At the HSE06 + spin-orbit coupling level, electrons as charge carriers in MgZn$_2$Te$_3$ (Cc, no. 9) shows a Seebeck coefficient at 300 K (doping 1e+18 per cm³) of -248 μV/K, a Seebeck coefficient at 300 K (doping 1e+19 per cm³) of -90 μV/K and a Seebeck coefficient at 300 K (doping 1e+20 per cm³) of -41 μV/K.
According to r2SCAN + spin-orbit coupling, holes in the valence band of SrZnAs$_2$O$_7$ (P2$_1$/c, no. 14) (remark: The holes are so heavy that they may hop rather than move in bands, which the calculation assumes) has a Seebeck coefficient at 300 K (doping 1e+18 per cm³) of 752 μV/K, a Seebeck coefficient at 300 K (doping 1e+19 per cm³) of 554 μV/K, a Seebeck coefficient at 300 K (doping 1e+20 per cm³) of 356 μV/K and a Seebeck coefficient at 300 K (doping 1e+21 per cm³) of 162 μV/K.
According to HSE06 + spin-orbit coupling, holes in SrRh2(P2O7)2 (P-1) has a Seebeck coefficient at 300 K (doping 1e+18 per cm³) of 678 μV/K, a Seebeck coefficient at 300 K (doping 1e+19 per cm³) of 480 μV/K, a Seebeck coefficient at 300 K (doping 1e+20 per cm³) of 282 μV/K and a Seebeck coefficient at 300 K (doping 1e+21 per cm³) of 90 μV/K.
According to HSE06 + spin-orbit coupling, electrons in Mg6GeO8 (Fm-3m) has a Seebeck coefficient at 300 K (doping 1e+18 per cm³) of -366 μV/K, a Seebeck coefficient at 300 K (doping 1e+19 per cm³) of -179 μV/K and a Seebeck coefficient at 300 K (doping 1e+20 per cm³) of -51 μV/K.
According to HSE06 + spin-orbit coupling, electrons as charge carriers in MgRuSn$_4$ (I4/mcm, no. 140) has a Seebeck coefficient at 300 K (doping 1e+18 per cm³) of 6 μV/K, a Seebeck coefficient at 300 K (doping 1e+19 per cm³) of 6 μV/K, a Seebeck coefficient at 300 K (doping 1e+20 per cm³) of 3 μV/K and a Seebeck coefficient at 300 K (doping 1e+21 per cm³) of -20 μV/K.
At the r2SCAN + spin-orbit coupling level, holes in the valence band of ordered Sc$_2$Se$_{2.5}$S$_{0.5}$ (C2/m, no. 12) (remark: The undoped crystal's own electrons and holes change the coefficient by 10 μV/K or more up to 10²⁰ per cm³ at 300 K, up to 10²⁰ at 600 K and up to 10²¹ at 900 K, and the second set's often at heavier doping and lower temperature too. Those values, of which some even have their sign reversed, hang on the overlap, and on giving electrons and holes the same relaxation time. r2SCAN can close a real gap. HSE06 gives these bands a gap of 0.40 eV) shows a Seebeck coefficient at 300 K (doping 1e+18 per cm³) of -30 μV/K, a Seebeck coefficient at 300 K (doping 1e+19 per cm³) of -20 μV/K, a Seebeck coefficient at 300 K (doping 1e+20 per cm³) of 63 μV/K and a Seebeck coefficient at 300 K (doping 1e+21 per cm³) of 39 μV/K.
At the HSE06 + spin-orbit coupling level, holes in the valence band of Sr$_3$Pt$_2$O$_6$ (C2/c, no. 15) (remark: The holes are so heavy that they may hop rather than move in bands, which the calculation assumes) shows a Seebeck coefficient at 300 K (doping 1e+18 per cm³) of 715 μV/K, a Seebeck coefficient at 300 K (doping 1e+19 per cm³) of 516 μV/K, a Seebeck coefficient at 300 K (doping 1e+20 per cm³) of 319 μV/K and a Seebeck coefficient at 300 K (doping 1e+21 per cm³) of 128 μV/K.
At the r2SCAN + spin-orbit coupling level, electrons as charge carriers in NaBaBi (P-62m, no. 189) (remark: The undoped crystal's own electrons and holes change the coefficient by 10 μV/K or more up to 10¹⁸ per cm³ at 900 K, and the second set's often at heavier doping and lower temperature too. Those values hang on the gap, and on giving electrons and holes the same relaxation time. r2SCAN usually makes a gap too narrow. HSE06 gives these bands a gap of 0.47 eV) shows a Seebeck coefficient at 300 K (doping 1e+18 per cm³) of -216 μV/K, a Seebeck coefficient at 300 K (doping 1e+19 per cm³) of -88 μV/K and a Seebeck coefficient at 300 K (doping 1e+20 per cm³) of -71 μV/K.
According to HSE06 + spin-orbit coupling, holes in the valence band of orthorhombic epsilon-Ga$_2$O$_3$ (remark: The holes are so heavy that they may hop rather than move in bands, which the calculation assumes) has a Seebeck coefficient at 300 K (doping 1e+18 per cm³) of 736 μV/K, a Seebeck coefficient at 300 K (doping 1e+19 per cm³) of 537 μV/K, a Seebeck coefficient at 300 K (doping 1e+20 per cm³) of 340 μV/K and a Seebeck coefficient at 300 K (doping 1e+21 per cm³) of 148 μV/K.
At the HSE06 + spin-orbit coupling level, holes in the valence band of MgPSe$_2$S (C2/m, no. 12) shows a Seebeck coefficient at 300 K (doping 1e+18 per cm³) of 579 μV/K, a Seebeck coefficient at 300 K (doping 1e+19 per cm³) of 382 μV/K, a Seebeck coefficient at 300 K (doping 1e+20 per cm³) of 191 μV/K and a Seebeck coefficient at 300 K (doping 1e+21 per cm³) of 46 μV/K.
According to r2SCAN + spin-orbit coupling, holes in the valence band of KHgAs (P6$_3$/mmc, no. 194) (remark: The undoped crystal's own electrons and holes change the coefficient by 10 μV/K or more up to 10²⁰ per cm³ at 300 K, up to 10²⁰ at 600 K and up to 10²⁰ at 900 K, and the second set's often at heavier doping and lower temperature too. Those values, of which some even have their sign reversed, hang on the gap, and on giving electrons and holes the same relaxation time. r2SCAN usually makes a gap too narrow) has a Seebeck coefficient at 300 K (doping 1e+18 per cm³) of -69 μV/K, a Seebeck coefficient at 300 K (doping 1e+20 per cm³) of 138 μV/K and a Seebeck coefficient at 300 K (doping 1e+21 per cm³) of 26 μV/K.
At the r2SCAN + spin-orbit coupling level, holes in the valence band of cubic CdIn$_2$S$_4$ shows a Seebeck coefficient at 300 K (doping 1e+18 per cm³) of 736 μV/K, a Seebeck coefficient at 300 K (doping 1e+19 per cm³) of 537 μV/K, a Seebeck coefficient at 300 K (doping 1e+20 per cm³) of 339 μV/K and a Seebeck coefficient at 300 K (doping 1e+21 per cm³) of 146 μV/K.
At the r2SCAN + spin-orbit coupling level, electrons as charge carriers in ordered HgGe$_{0.5}$Si$_{0.5}$P$_2$ (I-4, no. 82) shows a Seebeck coefficient at 300 K (doping 1e+18 per cm³) of -273 μV/K, a Seebeck coefficient at 300 K (doping 1e+19 per cm³) of -154 μV/K and a Seebeck coefficient at 300 K (doping 1e+20 per cm³) of -63 μV/K.
At the r2SCAN + spin-orbit coupling level, electrons as charge carriers in Hf$_2$N$_2$S (P-3m1, no. 164) shows a Seebeck coefficient at 300 K (doping 1e+18 per cm³) of -456 μV/K, a Seebeck coefficient at 300 K (doping 1e+19 per cm³) of -262 μV/K, a Seebeck coefficient at 300 K (doping 1e+20 per cm³) of -99 μV/K and a Seebeck coefficient at 300 K (doping 1e+21 per cm³) of -25 μV/K.
According to HSE06 + spin-orbit coupling, electrons as charge carriers in Ba$_3$(BO$_3$)$_2$ (R-3c, no. 167) has a Seebeck coefficient at 300 K (doping 1e+18 per cm³) of -398 μV/K, a Seebeck coefficient at 300 K (doping 1e+19 per cm³) of -208 μV/K, a Seebeck coefficient at 300 K (doping 1e+20 per cm³) of -78 μV/K and a Seebeck coefficient at 300 K (doping 1e+21 per cm³) of -77 μV/K.
At the r2SCAN + spin-orbit coupling level, electrons in half-Heusler TbNiSb (F-43m) (remark: The undoped crystal's own electrons and holes change the coefficient by 10 μV/K or more up to 10¹⁹ per cm³ at 600 K and up to 10²⁰ at 900 K, and the second set's often at heavier doping and lower temperature too. Those values, of which some even have their sign reversed, hang on the gap, and on giving electrons and holes the same relaxation time. In the DFT code and without spin-orbit coupling, HSE06 gives these bands a gap of 0.47 eV) shows a Seebeck coefficient at 300 K (doping 1e+18 per cm³) of -613 μV/K, a Seebeck coefficient at 300 K (doping 1e+19 per cm³) of -416 μV/K, a Seebeck coefficient at 300 K (doping 1e+20 per cm³) of -220 μV/K and a Seebeck coefficient at 300 K (doping 1e+21 per cm³) of -62 μV/K.